Compound & Symmetry & Functional & Result \\
\hline
tetragonal ZnMgCuF$_6$ & P4$_2$nm, No. 102 & r2SCAN+U & computed minimum direct band gap 2.82 eV \\
Na2SrNpF8 & I-4m2 & r2SCAN+U & computed minimum direct band gap 2.64 eV; computed E$_{gap}$ with SO coupling 2.40 eV \\
FrBiTe2 & R-3m & HSE06 & computed minimum direct band gap 1.81 eV; computed E$_{gap}$ with SO coupling 0.76 eV; computed minimum direct band gap with spin-orbit coupling 0.92 eV \\
monoclinic AmMgSi$_2$O$_6$ & C2/c, No. 15 & HSE06 & computed minimum direct band gap 1.99 eV \\
Na2HgF6 & Pnnm & HSE06 & computed minimum direct band gap 3.28 eV; computed E$_{gap}$ with SO coupling 2.56 eV \\
orthorhombic ZrCuYS$_4$ & Imma, No. 74 & HSE06 & computed minimum direct band gap 0.81 eV; computed E$_{gap}$ with SO coupling 0.81 eV; computed minimum direct band gap with spin-orbit coupling 0.81 eV \\
tetragonal WNa$_3$O$_4$Cl & P4/nmm, No. 129 & r2SCAN0 & computed minimum direct band gap 7.48 eV \\
monoclinic N$_3$H$_{12}$Al$_2$P$_3$O$_{12}$ & C2/c, No. 15 & HSE06 & computed minimum direct band gap 6.84 eV; computed E$_{gap}$ with SO coupling 6.84 eV \\